Simulation summary

MACE-MPA-0 (machine-learned potential) predicts that Hg3STe2 [P-3m1] has a cell volume V (Z = 1) of 162.1 Å³.
mBEEF predicts that AlTa3Nb2 [R-3m] has a cell volume V (hexagonal axes, Z = 3) of 315.9 Å³ and a volume per atom of 17.55 Å³.
DFT-HSE06 gives Nb5Zr4 [P-3m1] a cell volume V (9 atoms) of 180.4 Å³.
DFT-r2SCAN predicts that Ba6AuAs [P-31c] has a cell volume V of 871.5 Å³, a number of atoms in the cell of 16 and a volume per atom of 54.47 Å³.
r2SCAN-L predicts that ZrTaCN [Pmm2] has a cell volume V of 93.20 Å³ and a number of atoms in the cell of 8.
r2SCAN+D3(BJ) predicts that C2N2 [Pbca] has a cell volume V (Z = 4) of 261.4 Å³.
DFT-r2SCAN predicts that AlCsTe2 [C2/c] has a cell volume V (16 atoms) of 674.8 Å³ and a volume per atom of 42.18 Å³.
r2SCAN+rVV10 predicts that C10H9ClO3 [P-1] has a cell volume V of 442.1 Å³ and a number of atoms in the cell of 46.